DFT results

1. Pd2TaMg [P4/mmm]: r²SCAN energy above hull (E_hull) 70 meV/atom, cohesion energy 4.94 eV per atom, electronic DOS g(EF) 0.49 per eV per atom, unrenormalised electronic heat capacity coefficient 4.64 mJ/(mol K²), density 10.98 g/cm3, formation energy E_f calculated with spin–orbit coupling (SOC) -0.472 eV per atom
2. MoVTi3 [P21/m]: r²SCAN+DMFT at 600 K with a fixed double counting minimum of the magnetic-ion character at the VBM and at the CBM (DMFT, 0 if gapless or if the gap is set by a wide band) 0.00 %, electronic heat capacity coefficient by DMFT 19.65 mJ/(mol K²)
3. fcc gold: Eliashberg theory (on r²SCAN's linear response, with PBEsol's spin-orbit correction) γ (r2SCAN, with SOC correction if any) 0.83 mJ/(mol K²), anisotropic Migdal–Eliashberg critical temperature Tc (r²SCAN, SOC-corrected where applicable) 0.0 K, electron-phonon mass enhancement parameter λ 0.23, Tc (isotropic Migdal–Eliashberg) 0.0 K, electron–phonon coupling constant times mean square phonon energy (r2SCAN, including any spin–orbit correction) 22 meV², r2SCAN logarithmically averaged phonon energy ħω_log, with the spin-orbit coupling correction if any 8.4 meV [observed: Sommerfeld coefficient = 0.725 mJ/(mol K²) (low-temperature specific heat), electron–phonon coupling constant = 0.13 (femtosecond pump-probe reflectivity)]
4. WPd2 [Immm], +1% biaxial strain in the (001) plane: PBEsol+DMFT Sommerfeld constant 4.053 mJ/(mol K²)
5. Ba2NCl [R-3m]: GGA-PBEsol softest optical mode frequency at q = 0 (negative if unstable) 66.39 1/cm, isotropically averaged linear thermal expansion coefficient (TEC) at 300 K 15.98 ppm/°C, basal-plane linear expansion coefficient α⊥ at 300 K 16.53 ppm/°C, linear thermal expansion coefficient parallel to the c axis at 300 K 14.88 ppm/°C, mean Gruneisen parameter ⟨γ⟩ (300 K) 1.483, heat capacity at constant pressure (300 K) 97.60 J/(mol K)
6. HgCu3Cs2F12 [C2/m]: r²SCAN energy above hull (E_hull) 0.0 meV/atom, cohesion energy 3.42 eV per atom, electronic DOS g(EF) 0.22 per eV per atom, unrenormalised electronic heat capacity coefficient 9.4 mJ/(mol K²), density 5.23 g/cm3, formation energy E_f calculated with spin–orbit coupling (SOC) -2.083 eV per atom
7. La8Ge3Se4S [R-3m]: r²SCAN+rVV10 energy above hull (E_hull) 6 meV/atom, cohesion energy 5.62 eV per atom, electronic DOS g(EF) 0.28 per eV per atom, unrenormalised electronic heat capacity coefficient 10.4 mJ/(mol K²), density 6.01 g/cm3
8. Al2Cu4ZrCa [P-6m2]: r²SCAN energy above hull (E_hull) 53 meV/atom, cohesion energy 4.11 eV per atom, electronic DOS g(EF) 0.46 per eV per atom, unrenormalised electronic heat capacity coefficient 8.64 mJ/(mol K²), density 5.48 g/cm3
9. La3Rh2Pt2Ge4 [Immm]: r²SCAN energy above hull (E_hull) 0.0 meV/atom, cohesion energy 5.62 eV per atom, electronic DOS g(EF) 0.55 per eV per atom, unrenormalised electronic heat capacity coefficient 14.2 mJ/(mol K²), density 9.44 g/cm3, formation energy E_f calculated with spin–orbit coupling (SOC) -1.110 eV per atom
10. ordered AlP0.4As0.4Sb0.2 [Imm2]: PET-OMAD-S (machine-learned potential) softest optical mode frequency at q = 0 (negative if unstable) 60.05 1/cm, isotropically averaged linear thermal expansion coefficient (TEC) at 300 K 2.603 ppm/°C, mean Gruneisen parameter ⟨γ⟩ (300 K) 0.344, heat capacity at constant pressure (300 K) 43.58 J/(mol K), 298.15 K entropy 54.92 J/(mol K)
11. Ir3Rh [Pm-3m]: PBEsol+DMFT Sommerfeld constant 9.620 mJ/(mol K²)
12. AuAgCa2Sb2 [Pm]: r²SCAN+rVV10 energy above hull (E_hull) 43 meV/atom, cohesion energy 3.65 eV per atom, electronic DOS g(EF) 0.01 per eV per atom, unrenormalised electronic heat capacity coefficient 0.12 mJ/(mol K²), density 6.80 g/cm3, formation energy E_f calculated with spin–orbit coupling (SOC) -0.817 eV per atom
13. V6SiC3 [P21/m]: r²SCAN, quasi-harmonic to first order, at constant pressure, with the electrons' part, if any Cp(300 K) from r2SCAN 195 J/(mol K)
14. Ru6NbTi [P4/mmm]: PET-OMAD-S (machine-learned potential) softest optical mode frequency at q = 0 (negative if unstable) 121.2 1/cm, isotropically averaged linear thermal expansion coefficient (TEC) at 300 K 9.603 ppm/°C, mean Gruneisen parameter ⟨γ⟩ (300 K) 2.717, heat capacity at constant pressure (300 K) 193.68 J/(mol K), 298.15 K entropy 265.20 J/(mol K)
15. lanthanum dicarbide (LaC2) [Immm]: r²SCAN, quasi-harmonic to first order, at constant pressure, with the electrons' part, if any Cp(300 K) from r2SCAN 55.5 J/(mol K)
16. Cu5Pt6Ge [Cmmm]: r²SCAN energy above hull (E_hull) 0.0 meV/atom, cohesion energy 5.04 eV per atom, electronic DOS g(EF) 0.36 per eV per atom, unrenormalised electronic heat capacity coefficient 10.2 mJ/(mol K²), density 15.85 g/cm3, formation energy E_f calculated with spin–orbit coupling (SOC) -0.229 eV per atom
17. GaSn5 [Cmmm]: r²SCAN energy above hull (E_hull) 224 meV/atom, cohesion energy 2.97 eV per atom, electronic DOS g(EF) 0.51 per eV per atom, unrenormalised electronic heat capacity coefficient 7.26 mJ/(mol K²), density 7.11 g/cm3, formation energy E_f calculated with spin–orbit coupling (SOC) 0.229 eV per atom
18. Bi2Ba5P [C2/c]: r²SCAN+rVV10 energy above hull (E_hull) 58 meV/atom, cohesion energy 3.60 eV per atom, electronic DOS g(EF) 0.08 per eV per atom, unrenormalised electronic heat capacity coefficient 1.52 mJ/(mol K²), density 5.40 g/cm3, formation energy E_f calculated with spin–orbit coupling (SOC) -1.118 eV per atom
19. ZrSrTe4 [Cmcm]: r²SCAN+rVV10 energy above hull (E_hull) 116 meV/atom, cohesion energy 4.11 eV per atom, electronic DOS g(EF) 0.40 per eV per atom, unrenormalised electronic heat capacity coefficient 5.70 mJ/(mol K²), density 5.79 g/cm3, formation energy E_f calculated with spin–orbit coupling (SOC) -1.114 eV per atom
20. In6PtBa2 [P-3m1]: r²SCAN energy above hull (E_hull) 92 meV/atom, cohesion energy 3.23 eV per atom, electronic DOS g(EF) 0.57 per eV per atom, unrenormalised electronic heat capacity coefficient 12.15 mJ/(mol K²), density 7.51 g/cm3, formation energy E_f calculated with spin–orbit coupling (SOC) -0.550 eV per atom
21. AlMn5V4 [P4/mmm]: r²SCAN cohesion energy 4.10 eV per atom, electronic DOS g(EF) 0.49 per eV per atom, unrenormalised electronic heat capacity coefficient 11.6 mJ/(mol K²), density 6.18 g/cm3
22. CuCo2La [Pmmn]: r²SCAN energy above hull (E_hull) 121 meV/atom, cohesion energy 4.29 eV per atom, electronic DOS g(EF) 0.48 per eV per atom, unrenormalised electronic heat capacity coefficient 4.56 mJ/(mol K²), density 7.31 g/cm3
23. Y2Te5O13 [P-1]: r²SCAN+rVV10 isochoric heat capacity CV at T = 50 K 82 J/(mol K), isochoric heat capacity CV at T = 100 K 192 J/(mol K), isochoric heat capacity CV at T = 200 K 324 J/(mol K), isochoric heat capacity CV at T = 298 K 392 J/(mol K), isochoric heat capacity CV at T = 600 K 464 J/(mol K), isochoric heat capacity CV at T = 1000 K 486 J/(mol K)
24. Y4SrSe6 [Cmcm]: r²SCAN+rVV10 energy above hull (E_hull) 25 meV/atom, cohesion energy 5.42 eV per atom, electronic DOS g(EF) 0.30 per eV per atom, unrenormalised electronic heat capacity coefficient 7.7 mJ/(mol K²), density 5.32 g/cm3
25. amorphous Hf-Al-Si-O (cation ratio Hf:Al:Si = 46:38:16): r²SCAN+rVV10 (remark: a learned potential made the glass) vibrational entropy S_vib at 300 K 2.01 k_B per atom, phonon zero-point energy 82.0 meV/atom
26. AuLaCaSi3 [Fmmm]: r²SCAN energy above hull (E_hull) 0.0 meV/atom, cohesion energy 4.71 eV per atom, electronic DOS g(EF) 0.38 per eV per atom, unrenormalised electronic heat capacity coefficient 5.40 mJ/(mol K²), density 5.83 g/cm3, formation energy E_f calculated with spin–orbit coupling (SOC) -0.816 eV per atom
27. amorphous In3SbTe2: r²SCAN+rVV10 (remark: a learned potential made the glass) vibrational entropy S_vib at 300 K 6.16 k_B per atom, phonon zero-point energy 16.3 meV/atom
28. IrAgCo6Ta2Nb2 [R3m], 1/1 superlattice: PBEsol+DMFT Sommerfeld constant 62.10 mJ/(mol K²)
29. Zr3Co3GaSi2 [P-62m], double counting: fixed, bands: pbesol, kelvin: 600: PBEsol+DMFT at 600 K with a fixed double counting minimum of the magnetic-ion character at the VBM and at the CBM (DMFT, 0 if gapless or if the gap is set by a wide band) 0.00 %, electronic heat capacity coefficient by DMFT 42.3 mJ/(mol K²)
30. ZnV2S4 [Ima2]: r²SCAN isochoric heat capacity CV at T = 50 K 25.2 J/(mol K), isochoric heat capacity CV at T = 100 K 77.0 J/(mol K), isochoric heat capacity CV at T = 200 K 135.1 J/(mol K), isochoric heat capacity CV at T = 298 K 154.7 J/(mol K), isochoric heat capacity CV at T = 600 K 169.4 J/(mol K), isochoric heat capacity CV at T = 1000 K 172.9 J/(mol K)
31. alpha-SrSiO3 [C2/c]: r²SCAN isochoric heat capacity CV at T = 50 K 15.5 J/(mol K), isochoric heat capacity CV at T = 100 K 40.5 J/(mol K), isochoric heat capacity CV at T = 200 K 70.0 J/(mol K), isochoric heat capacity CV at T = 298 K 87.0 J/(mol K), isochoric heat capacity CV at T = 600 K 110.5 J/(mol K), isochoric heat capacity CV at T = 1000 K 119.0 J/(mol K) [observed: heat capacity = 21.16 cal/(mol K) (298 K)]
32. V3CuO8 [P-1]: r²SCAN S_vib(50 K) 13 J/(mol K), S_vib(100 K) 50 J/(mol K), S_vib(200 K) 142 J/(mol K), S_vib(298 K) 220 J/(mol K), S_vib(600 K) 394 J/(mol K), S_vib(1000 K) 538 J/(mol K)